Simulation summary

compound & space group & functional & remark & result \\
\hline
InTeSe & P2$_1$/c & HSE06 hybrid DFT & - & calculated E$_g$^dir 1.52 eV \\
TmCu3S3 & R-3 & HSE06 hybrid DFT & 4f levels left out & calculated E$_g$^dir 2.53 eV \\
MgZn$_4$Te$_5$ & P3m1 & HSE06 hybrid DFT & - & calculated E$_g$^dir 2.17 eV; calculated electronic band gap E$_g$ with SOC included 1.86 eV; mass per unit volume 5.12 g/cm3; formation energy ΔE$_{cp}$ relative to the most competing phases 14 meV/atom \\
TbDyAg$_2$O$_4$ & P-3m1 & HSE06 hybrid DFT & 4f levels left out & calculated E$_g$^dir 4.24 eV \\